## HfTiGeSi3 (C2)
HSE06 hybrid DFT results
unit cell volume: 185.0 Å³
number of atoms in the cell: 12

## Ga3P2N (#36)
DFT (PBEsol) results
unit-cell volume: 399.8 Å³
number of formula units Z: 4
volume per atom: 16.66 Å³

## In2GaN3 (#156)
r2SCAN meta-GGA results
cell volume: 170.1 Å³
number of formula units Z: 2

## CaMg2As2 (#164)
r2SCAN meta-GGA results
unit cell volume: 116.4 Å³
number of atoms in the cell: 5

## Zn2InAl3O8 (#166)
MACE-MPA-0 (machine-learned potential) results
conventional cell volume (hexagonal axes): 447.6 Å³
number of formula units Z: 3
volume per atom: 10.66 Å³

## Ti3MoC4 (I4/mmm)
r2SCAN meta-GGA results
cell volume: 161.7 Å³
number of formula units Z: 2
volume per atom: 10.11 Å³

## γ-Ni31Si12
vdW-DF3-opt2 results
unit cell volume (43 atoms): 466.1 Å³

## Zn2Si2P3Bi (#5)
PET-OMat-S (machine-learned potential) results
volume of the unit cell: 350.0 Å³
number of formula units Z: 2

## Cr4BO8 (#62)
r2SCAN+U results
unit-cell volume: 482.0 Å³
number of formula units Z: 4
volume per atom: 9.270 Å³

## ordered Mg0.25Cd0.75Te (#25)
DFT (PBEsol) results
unit cell volume: 271.7 Å³
number of atoms in the cell: 8
volume per atom: 33.96 Å³

## HfNiPb (#216)
r2SCAN meta-GGA results
unit cell volume: 233.9 Å³
number of atoms in the cell: 12
volume per atom: 19.49 Å³

## MnIn2GaO6 (#1)
r2SCAN+U results
cell volume (10 atoms): 112.3 Å³

## Li2CoAl2Si (P-3m1)
r2SCAN meta-GGA results
conventional cell volume (Z = 1): 73.62 Å³

## ZrSn2S6 (#12)
r2SCAN+rVV10 results
unit cell volume: 416.7 Å³
number of formula units Z: 2

## Sn4TeSeS6 (#160)
optPBE-vdW results
volume of the conventional unit cell (hexagonal axes): 944.0 Å³
number of atoms in the cell: 36

## SrGeTeS6 (#149)
DFT (PBE) results
volume of the unit cell: 230.8 Å³
number of formula units Z: 1